| Crystal | Space group | Functional | Remark | Hole effective mass mh* harmonically averaged over directions [mₑ] |
|---|---|---|---|---|
| FrK2Ag3Sb2 | R-3m | GGA-PBEsol | doubtful | 0.473 |